Simulation summary

[PBE] Ge6SSe2Te3 (space group C2/m, monoclinic): conventional cell volume (24 atoms) = 585.6 Å³
[PBEsol] Pd3Ge2 (space group P-3m1): volume of the unit cell (5 atoms) = 80.09 Å³, volume per atom = 16.02 Å³
[revPBE] cubic AlAs: unit cell volume (8 atoms) = 191.1 Å³
[r2SCAN] La3IrO7 (space group Cmcm, orthorhombic): unit-cell volume (Z = 4) = 638.4 Å³
[SevenNet-l3i5 (machine-learned potential)] HfZr2O6 (space group Cm, monoclinic): cell volume = 253.2 Å³, number of atoms in the cell = 18
[PET-MAD-S 1.6 (machine-learned potential)] LiCu3In2 (space group P-3m1, trigonal): cell volume V (Z = 2) = 215.5 Å³
[r2SCAN+rVV10] GeSe2 (space group P42/nmc, tetragonal): unit cell volume = 153.4 Å³, number of formula units Z = 2
[PET-OMat-S (machine-learned potential)] quaternary Heusler MnRhCoSn (space group F-43m, cubic): volume of the unit cell = 234.5 Å³, number of formula units Z = 4, volume per atom = 14.66 Å³
[PBE] PbGeSeS3 (space group P1, triclinic): unit-cell volume (Z = 1) = 180.9 Å³
[r2SCAN+rVV10] BeInI4 (space group P222, orthorhombic): conventional cell volume (12 atoms) = 485.9 Å³
[PET-OMAD-S (machine-learned potential)] TiMo2 (space group I4/mmm, tetragonal): unit cell volume = 92.02 Å³, number of atoms in the cell = 6
[r2SCAN+rVV10] As2Te3 (space group P21/c, monoclinic): unit cell volume (20 atoms) = 617.0 Å³, volume per atom = 30.85 Å³
[PBEsol] Ga3AlN2As2 (space group Cm, monoclinic): unit-cell volume = 261.3 Å³, number of atoms in the cell = 16, volume per atom = 16.33 Å³
[PBEsol] FeCo3B2 (space group Fmm2, orthorhombic): volume of the unit cell = 203.4 Å³, number of formula units Z = 4
[PET-OMAD-S (machine-learned potential)] Sn2Zn2Se3Te (space group Cm, monoclinic): cell volume V = 434.2 Å³, number of atoms in the cell = 16
[PBEsol] body-centered cubic Ta: conventional cell volume (2 atoms) = 35.36 Å³
[PET-MAD-S 1.6 (machine-learned potential)] TaNbWMo (space group P4mm, tetragonal): unit cell volume = 67.49 Å³, number of formula units Z = 1
[r2SCAN] PdPt3Se8 (space group R-3, rhombohedral): cell volume (hexagonal axes, Z = 3) = 712.2 Å³
[r2SCAN+U] Sr2Co2O5 (space group Pm, monoclinic): volume of the conventional unit cell (36 atoms) = 476.6 Å³, volume per atom = 13.24 Å³
[r2SCAN] Ca2Ni4ZnP3 (space group P-4m2, tetragonal): volume of the conventional unit cell (Z = 1) = 144.8 Å³, volume per atom = 14.48 Å³
[r2SCAN] CaMg34B70 (space group P6/m, hexagonal): cell volume (105 atoms) = 1011 Å³, volume per atom = 9.630 Å³
[PBEsol] BaLaMg5Si3 (space group Imm2, orthorhombic): conventional cell volume (Z = 4) = 939.1 Å³
[r2SCAN+rVV10] Fr2ZrSe3 (space group Cmcm): cell volume = 916.1 Å³, number of atoms in the cell = 24
[r2SCAN] GaB2N2P (space group P3m1, trigonal): unit-cell volume (6 atoms) = 58.65 Å³, volume per atom = 9.775 Å³
[PBEsol] U2Pt2In (space group P4/mbm, tetragonal) (remark: not the ground state): unit cell volume (10 atoms) = 211.3 Å³
[r2SCAN0+SOC] BaCaF2 (space group C2/m, monoclinic): unit-cell volume = 209.3 Å³, number of formula units Z = 2
[r2SCAN+rVV10] AgBi2O2I3 (space group P21/m): unit cell volume = 434.2 Å³, number of formula units Z = 2
[r2SCAN] AcTaO4 (space group Cmc21): volume of the unit cell = 341.5 Å³, number of atoms in the cell = 24
[r2SCAN] K2PdTe (space group Cmcm, orthorhombic): unit cell volume (16 atoms) = 501.3 Å³
[PBEsol] Al2NP (space group R3m, rhombohedral): unit cell volume (hexagonal axes) = 179.3 Å³, number of atoms in the cell = 12
[PBEsol] VTi3Si2Ge2 (space group Pm, monoclinic): volume of the conventional unit cell (8 atoms) = 117.1 Å³
[r2SCAN] RbBS2O8 (space group P4/ncc): cell volume V (48 atoms) = 647.0 Å³